{"compound": "In2 N2 Sr1", "space_group": "P6_3/mmc, no. 194", "method": "r²SCAN + SOC", "remark": "The undoped crystal's own electrons and holes change the coefficient by 10 μV/K or more up to 10¹⁹ per cm³ at 900 K, and the second set's often at heavier doping and lower temperature too. Those values hang on the gap, and on giving electrons and holes the same relaxation time. r2SCAN usually makes a gap too narrow. HSE06 gives these bands a gap of 1.12 eV", "intrinsic a-axis conductivity normalised by the relaxation time τ at 600 K [×10¹⁸ per Ω m s]": 0.0069, "intrinsic a-axis conductivity normalised by the relaxation time τ at 900 K [×10¹⁸ per Ω m s]": 0.092, "σcc/τ at zero doping and T = 600 K [×10¹⁸ per Ω m s]": 0.018, "σcc/τ at zero doping and T = 900 K [×10¹⁸ per Ω m s]": 0.22}
{"compound": "BeCdSn2As4", "space_group": "I-42m", "method": "r²SCAN + SOC", "remark": "The undoped crystal's own electrons and holes change the coefficient by 10 μV/K or more up to 10¹⁹ per cm³ at 600 K and up to 10²⁰ at 900 K, and the second set's often at heavier doping and lower temperature too. Those values, of which some even have their sign reversed, hang on the gap, and on giving electrons and holes the same relaxation time. r2SCAN usually makes a gap too narrow. HSE06 gives these bands a gap of 0.60 eV", "intrinsic a-axis conductivity normalised by the relaxation time τ at 300 K [×10¹⁸ per Ω m s]": 0.0099, "intrinsic a-axis conductivity normalised by the relaxation time τ at 600 K [×10¹⁸ per Ω m s]": 0.37, "intrinsic a-axis conductivity normalised by the relaxation time τ at 900 K [×10¹⁸ per Ω m s]": 1.7, "σcc/τ at zero doping and T = 300 K [×10¹⁸ per Ω m s]": 0.0083, "σcc/τ at zero doping and T = 600 K [×10¹⁸ per Ω m s]": 0.32, "σcc/τ at zero doping and T = 900 K [×10¹⁸ per Ω m s]": 1.4}
{"compound": "As2 Ba3 P1", "space_group": "P-62m, no. 189", "method": "HSE06 + SOC", "intrinsic a-axis conductivity normalised by the relaxation time τ at 600 K [×10¹⁸ per Ω m s]": 0.00027, "intrinsic a-axis conductivity normalised by the relaxation time τ at 900 K [×10¹⁸ per Ω m s]": 0.0099, "σcc/τ at zero doping and T = 600 K [×10¹⁸ per Ω m s]": 0.0019, "σcc/τ at zero doping and T = 900 K [×10¹⁸ per Ω m s]": 0.084}
{"compound": "S2 Ti1", "space_group": "R-3m, no. 166", "method": "r²SCAN + SOC", "remark": "The undoped crystal's own electrons and holes change the coefficient by 10 μV/K or more up to 10¹⁹ per cm³ at 300 K, up to 10²⁰ at 600 K and up to 10²⁰ at 900 K, and the second set's often at heavier doping and lower temperature too. Those values hang on the gap, and on giving electrons and holes the same relaxation time. r2SCAN usually makes a gap too narrow. HSE06 gives these bands a gap of 0.61 eV", "intrinsic a-axis conductivity normalised by the relaxation time τ at 300 K [×10¹⁸ per Ω m s]": 0.40, "intrinsic a-axis conductivity normalised by the relaxation time τ at 600 K [×10¹⁸ per Ω m s]": 4.4, "intrinsic a-axis conductivity normalised by the relaxation time τ at 900 K [×10¹⁸ per Ω m s]": 12, "σcc/τ at zero doping and T = 300 K [×10¹⁸ per Ω m s]": 0.036, "σcc/τ at zero doping and T = 600 K [×10¹⁸ per Ω m s]": 0.34, "σcc/τ at zero doping and T = 900 K [×10¹⁸ per Ω m s]": 1.2}
{"compound": "Al1 As8 In7", "space_group": "F-43m, no. 216", "method": "r²SCAN + SOC", "remark": "The undoped crystal's own electrons and holes change the coefficient by 10 μV/K or more up to 10¹⁸ per cm³ at 600 K and up to 10¹⁹ at 900 K, and the second set's often at heavier doping and lower temperature too. Those values, of which some even have their sign reversed, hang on the gap, and on giving electrons and holes the same relaxation time. r2SCAN usually makes a gap too narrow. HSE06 gives these bands a gap of 0.63 eV", "σ/τ at zero doping and T = 300 K [×10¹⁸ per Ω m s]": 0.0024, "σ/τ at zero doping and T = 600 K [×10¹⁸ per Ω m s]": 0.14, "σ/τ at zero doping and T = 900 K [×10¹⁸ per Ω m s]": 0.61}
{"compound": "Be1 Hg1 Te2", "space_group": "I-42d, no. 122", "method": "r²SCAN + SOC", "σ/τ at zero doping and T = 600 K [×10¹⁸ per Ω m s]": 5.8e-05, "σ/τ at zero doping and T = 900 K [×10¹⁸ per Ω m s]": 0.0058}
{"compound": "In1 Sb1 Te2", "space_group": "R3m, no. 160", "method": "HSE06 + SOC", "intrinsic a-axis conductivity normalised by the relaxation time τ at 300 K [×10¹⁸ per Ω m s]": 7.5, "intrinsic a-axis conductivity normalised by the relaxation time τ at 600 K [×10¹⁸ per Ω m s]": 12, "intrinsic a-axis conductivity normalised by the relaxation time τ at 900 K [×10¹⁸ per Ω m s]": 18, "σcc/τ at zero doping and T = 300 K [×10¹⁸ per Ω m s]": 8.2, "σcc/τ at zero doping and T = 600 K [×10¹⁸ per Ω m s]": 14, "σcc/τ at zero doping and T = 900 K [×10¹⁸ per Ω m s]": 23}
{"compound": "Ag2 Be1 Si1 Te4", "space_group": "I-4, no. 82", "method": "r²SCAN + SOC", "σ/τ at zero doping and T = 600 K [×10¹⁸ per Ω m s]": 8.5e-05, "σ/τ at zero doping and T = 900 K [×10¹⁸ per Ω m s]": 0.0061}
{"compound": "B1 Hf1 Rh3", "space_group": "Pm-3m, no. 221", "method": "r²SCAN + SOC", "remark": "The undoped crystal's own electrons and holes change the coefficient by 10 μV/K or more up to 10²⁰ per cm³ at 300 K, up to 10²¹ at 600 K and up to 10²¹ at 900 K, and the second set's often at heavier doping and lower temperature too. Those values, of which some even have their sign reversed, hang on the gap, and on giving electrons and holes the same relaxation time. r2SCAN usually makes a gap too narrow. HSE06 gives these bands a gap of 0.11 eV", "σ/τ at zero doping and T = 300 K [×10¹⁸ per Ω m s]": 2.1, "σ/τ at zero doping and T = 600 K [×10¹⁸ per Ω m s]": 7.3, "σ/τ at zero doping and T = 900 K [×10¹⁸ per Ω m s]": 14}
{"compound": "Bi3 S3 Se1", "space_group": "P2_1/m, no. 11", "method": "r²SCAN + SOC", "remark": "The undoped crystal's own electrons and holes change the coefficient by 10 μV/K or more up to 10²¹ per cm³ at 300 K, up to 10²¹ at 600 K and up to 10²¹ at 900 K, and the second set's often at heavier doping and lower temperature too. Those values, of which some even have their sign reversed, hang on the overlap, and on giving electrons and holes the same relaxation time. r2SCAN can close a real gap. HSE06 gives these bands no gap", "σ/τ at zero doping and T = 300 K [×10¹⁸ per Ω m s]": 220, "σ/τ at zero doping and T = 600 K [×10¹⁸ per Ω m s]": 210, "σ/τ at zero doping and T = 900 K [×10¹⁸ per Ω m s]": 200}
{"compound": "Cd1 Hg2 S3", "space_group": "Cmc2_1, no. 36", "method": "r²SCAN + SOC", "remark": "The undoped crystal's own electrons and holes change the coefficient by 10 μV/K or more up to 10¹⁸ per cm³ at 600 K and up to 10¹⁹ at 900 K, and the second set's often at heavier doping and lower temperature too. Those values, of which some even have their sign reversed, hang on the gap, and on giving electrons and holes the same relaxation time. r2SCAN usually makes a gap too narrow. HSE06 gives these bands a gap of 1.02 eV", "σ/τ at zero doping and T = 300 K [×10¹⁸ per Ω m s]": 0.00039, "σ/τ at zero doping and T = 600 K [×10¹⁸ per Ω m s]": 0.068, "σ/τ at zero doping and T = 900 K [×10¹⁸ per Ω m s]": 0.46}
{"compound": "As1 Ir1 Sb1", "space_group": "P2_1/c, no. 14", "method": "r²SCAN + SOC", "remark": "The undoped crystal's own electrons and holes change the coefficient by 10 μV/K or more up to 10¹⁸ per cm³ at 900 K, and the second set's often at heavier doping and lower temperature too. Those values hang on the gap, and on giving electrons and holes the same relaxation time. r2SCAN usually makes a gap too narrow. HSE06 gives these bands a gap of 1.22 eV", "σ/τ at zero doping and T = 600 K [×10¹⁸ per Ω m s]": 0.0016, "σ/τ at zero doping and T = 900 K [×10¹⁸ per Ω m s]": 0.064}
{"compound": "CsCuZrSe3", "space_group": "Cmcm", "method": "r²SCAN + SOC", "remark": "The undoped crystal's own electrons and holes change the coefficient by 10 μV/K or more up to 10¹⁹ per cm³ at 600 K and up to 10¹⁹ at 900 K, and the second set's often at heavier doping and lower temperature too. Those values hang on the gap, and on giving electrons and holes the same relaxation time. r2SCAN usually makes a gap too narrow. HSE06 gives these bands a gap of 0.95 eV", "intrinsic a-axis conductivity normalised by the relaxation time τ at 300 K [×10¹⁸ per Ω m s]": 0.00081, "intrinsic a-axis conductivity normalised by the relaxation time τ at 600 K [×10¹⁸ per Ω m s]": 0.24, "intrinsic a-axis conductivity normalised by the relaxation time τ at 900 K [×10¹⁸ per Ω m s]": 1.9, "σb/τ (undoped, 300 K) [×10¹⁸ per Ω m s]": 2.6e-05, "σb/τ (undoped, 600 K) [×10¹⁸ per Ω m s]": 0.0042, "σb/τ (undoped, 900 K) [×10¹⁸ per Ω m s]": 0.023}
{"compound": "Bi2 Pt3 Se2", "space_group": "I2_13, no. 199", "method": "r²SCAN + SOC", "remark": "The undoped crystal's own electrons and holes change the coefficient by 10 μV/K or more up to 10²¹ per cm³ at 300 K, up to 10²¹ at 600 K and up to 10²¹ at 900 K, and the second set's often at heavier doping and lower temperature too. Those values, of which some even have their sign reversed, hang on the overlap, and on giving electrons and holes the same relaxation time. r2SCAN can close a real gap. HSE06 gives these bands no gap", "σ/τ at zero doping and T = 300 K [×10¹⁸ per Ω m s]": 140, "σ/τ at zero doping and T = 600 K [×10¹⁸ per Ω m s]": 140, "σ/τ at zero doping and T = 900 K [×10¹⁸ per Ω m s]": 140}
{"compound": "In1 Se2", "space_group": "C2/m, no. 12", "method": "HSE06 + SOC", "σ/τ at zero doping and T = 600 K [×10¹⁸ per Ω m s]": 0.0012, "σ/τ at zero doping and T = 900 K [×10¹⁸ per Ω m s]": 0.035}
{"compound": "Ag2 Hg1 O4 Si1", "space_group": "Fmm2, no. 42", "method": "HSE06 + SOC", "σ/τ at zero doping and T = 600 K [×10¹⁸ per Ω m s]": 0.00019, "σ/τ at zero doping and T = 900 K [×10¹⁸ per Ω m s]": 0.013}
{"compound": "Sb1 Tb1", "space_group": "Fm-3m, no. 225", "method": "r²SCAN + SOC", "remark": "The undoped crystal's own electrons and holes change the coefficient by 10 μV/K or more up to 10²¹ per cm³ at 300 K, up to 10²¹ at 600 K and up to 10²¹ at 900 K, and the second set's often at heavier doping and lower temperature too. Those values, of which some even have their sign reversed, hang on the overlap, and on giving electrons and holes the same relaxation time. r2SCAN can close a real gap. In the DFT code and without spin-orbit coupling, HSE06 gives these bands no gap", "σ/τ at zero doping and T = 300 K [×10¹⁸ per Ω m s]": 110, "σ/τ at zero doping and T = 600 K [×10¹⁸ per Ω m s]": 110, "σ/τ at zero doping and T = 900 K [×10¹⁸ per Ω m s]": 120}
{"compound": "F3 In2", "space_group": "C2/m, no. 12", "method": "r²SCAN + SOC", "relaxation-time-normalized electrical conductivity of the undoped crystal along its most conductive axis at 600 K [×10¹⁸ per Ω m s]": 3.7e-05, "relaxation-time-normalized electrical conductivity of the undoped crystal along its most conductive axis at 900 K [×10¹⁸ per Ω m s]": 0.0042, "intrinsic conductivity per relaxation time σ/τ at 600 K along the second most conductive axis [×10¹⁸ per Ω m s]": 1.5e-05, "intrinsic conductivity per relaxation time σ/τ at 900 K along the second most conductive axis [×10¹⁸ per Ω m s]": 0.0018, "σ/τ (no doping, third principal direction, T = 600 K) [×10¹⁸ per Ω m s]": 1.1e-05, "σ/τ (no doping, third principal direction, T = 900 K) [×10¹⁸ per Ω m s]": 0.0011}
{"compound": "BaAu2SnS4", "space_group": "I222", "method": "r²SCAN + SOC", "remark": "The undoped crystal's own electrons and holes change the coefficient by 10 μV/K or more up to 10¹⁸ per cm³ at 900 K, and the second set's often at heavier doping and lower temperature too. Those values hang on the gap, and on giving electrons and holes the same relaxation time. r2SCAN usually makes a gap too narrow. HSE06 gives these bands a gap of 1.46 eV", "intrinsic a-axis conductivity normalised by the relaxation time τ at 600 K [×10¹⁸ per Ω m s]": 0.00019, "intrinsic a-axis conductivity normalised by the relaxation time τ at 900 K [×10¹⁸ per Ω m s]": 0.0082, "σb/τ (undoped, 600 K) [×10¹⁸ per Ω m s]": 0.00025, "σb/τ (undoped, 900 K) [×10¹⁸ per Ω m s]": 0.011, "σcc/τ at zero doping and T = 600 K [×10¹⁸ per Ω m s]": 0.00020, "σcc/τ at zero doping and T = 900 K [×10¹⁸ per Ω m s]": 0.0086}
{"compound": "α-La2S3", "method": "HSE06 + SOC", "σ/τ at zero doping and T = 900 K [×10¹⁸ per Ω m s]": 0.00018}
{"compound": "Ag1 Ga1 P2 S6", "space_group": "C2, no. 5", "method": "r²SCAN + SOC", "σ/τ at zero doping and T = 900 K [×10¹⁸ per Ω m s]": 0.0018}
{"compound": "S6 Sn1 Ta3", "space_group": "P6_3/mcm, no. 193", "method": "r²SCAN + SOC", "remark": "The undoped crystal's own electrons and holes change the coefficient by 10 μV/K or more up to 10²¹ per cm³ at 300 K, up to 10²¹ at 600 K and up to 10²¹ at 900 K, and the second set's often at heavier doping and lower temperature too. Those values hang on the overlap, and on giving electrons and holes the same relaxation time. r2SCAN can close a real gap. HSE06 gives these bands no gap", "σ/τ at zero doping and T = 300 K [×10¹⁸ per Ω m s]": 110, "σ/τ at zero doping and T = 600 K [×10¹⁸ per Ω m s]": 110, "σ/τ at zero doping and T = 900 K [×10¹⁸ per Ω m s]": 100}
{"compound": "Sb2Te3", "space_group": "P-3m1", "method": "r²SCAN + SOC", "remark": "The undoped crystal's own electrons and holes change the coefficient by 10 μV/K or more up to 10¹⁸ per cm³ at 300 K, up to 10¹⁹ at 600 K and up to 10²⁰ at 900 K, and the second set's often at heavier doping and lower temperature too. Those values hang on the gap, and on giving electrons and holes the same relaxation time. r2SCAN usually makes a gap too narrow. HSE06 gives these bands a gap of 0.16 eV", "intrinsic a-axis conductivity normalised by the relaxation time τ at 300 K [×10¹⁸ per Ω m s]": 0.28, "intrinsic a-axis conductivity normalised by the relaxation time τ at 600 K [×10¹⁸ per Ω m s]": 1.4, "intrinsic a-axis conductivity normalised by the relaxation time τ at 900 K [×10¹⁸ per Ω m s]": 4.0, "σcc/τ at zero doping and T = 300 K [×10¹⁸ per Ω m s]": 0.044, "σcc/τ at zero doping and T = 600 K [×10¹⁸ per Ω m s]": 0.34, "σcc/τ at zero doping and T = 900 K [×10¹⁸ per Ω m s]": 1.3}
{"compound": "In3AsS3", "space_group": "Cm", "method": "HSE06 + SOC", "relaxation-time-normalized electrical conductivity of the undoped crystal along its most conductive axis at 900 K [×10¹⁸ per Ω m s]": 0.0049, "intrinsic conductivity per relaxation time σ/τ at 900 K along the second most conductive axis [×10¹⁸ per Ω m s]": 0.0029, "σ/τ (no doping, third principal direction, T = 900 K) [×10¹⁸ per Ω m s]": 0.0021}